Computed values

Calculations on BaZrGe2O7 (C2) (at 300 K) with r²SCAN yield a cubic anharmonicity of the forces at classical thermal amplitudes as a percentage of the harmonic term of 15, a percentage of the inverse lifetime of heat-carrying phonons due to four-phonon collisions of 7 and a percentage of lattice thermal conductivity from wave-like tunnelling of 7.